Simulation summary

DFT (r2SCAN) run on trigonal Hf₂N₂S (space group P-3m1, no. 164) finished: lowest optical phonon at the zone centre (negative if imaginary) = 122.5 cm⁻¹, mean linear thermal expansion coefficient at 300 K = 6.579 10⁻⁶/K, thermal expansion coefficient across the c axis at 300 K = 5.146 10⁻⁶/K, thermal expansion coefficient along the c axis at 300 K = 9.445 10⁻⁶/K, mean Grüneisen parameter at 300 K = 1.563, heat capacity at constant pressure at 300 K = 98.15 J/(mol K)
PBEsol+DMFT run on In₄Ti₅, film with its surfaces parallel to the (110) planes, about 7 Å thick, with tin in place of the outermost indium finished: electronic heat capacity coefficient γ = 33.309 mJ/(mol K²)
DFT (r2SCAN) run on orthorhombic In₂Sr₃Zn₃ (space group Cmcm, no. 63) finished: energy above hull = 40 meV/atom, cohesive energy = 2.19 eV/atom, states at Fermi level = 0.55 per eV per atom, unenhanced Sommerfeld coefficient = 10.48 mJ/(mol K²), density = 5.13 g/cm³
DFT (r2SCAN) run on tetragonal As₂Cu₄Mg (space group P4₂/mnm, no. 136) finished: energy above hull = 58 meV/atom, cohesive energy = 3.43 eV/atom, states at Fermi level = 0.16 per eV per atom, unenhanced Sommerfeld coefficient = 2.66 mJ/(mol K²), density = 6.87 g/cm³
PBEsol+DMFT run on ruthenium metal (Ru), uniaxially strained by +0.75% along [11-20] finished: electronic heat capacity coefficient γ = 2.209 mJ/(mol K²); vs lab value: unstrained Ru (A3, P63/mmc): Sommerfeld coefficient 2.8 mJ/(mol K²)
PBEsol+DMFT run on rhombohedral Fe₃NiZr₂ (space group R-3m, no. 166) (remark: not the ground state) finished: electronic heat capacity coefficient γ = 68.04 mJ/(mol K²)
DFT (r2SCAN) run on orthorhombic ordered Mg₁.₅Zn₄.₅Ga (space group Immm, no. 71) finished: energy above hull = 72 meV/atom, cohesive energy = 1.76 eV/atom, states at Fermi level = 0.25 per eV per atom, unenhanced Sommerfeld coefficient = 4.20 mJ/(mol K²), density = 5.82 g/cm³
DFT (PBEsol) run on hexagonal lanthanum fluoroselenide (LaSeF) (space group P-6m2, no. 187) finished: lowest optical phonon at the zone centre (negative if imaginary) = 128.3 cm⁻¹, mean linear thermal expansion coefficient at 300 K = 11.85 10⁻⁶/K, thermal expansion coefficient across the c axis at 300 K = 10.32 10⁻⁶/K, thermal expansion coefficient along the c axis at 300 K = 14.90 10⁻⁶/K, mean Grüneisen parameter at 300 K = 1.638, heat capacity at constant pressure at 300 K = 71.04 J/(mol K)